Calculated properties

Task: estimate the r2SCAN+rVV10 result for La5AgTe4 (Immm).
Answer: D(E<sub>F</sub>) with spin-orbit interaction 0.64 per eV per atom

Q: What does HSE06 hybrid DFT give for tetragonal NiKCs<sub>2</sub>F<sub>6</sub> (I4/mmm, No. 139)?
A: The size of the largest magnetic moment inside any nickel atomic sphere is 0.84 μB.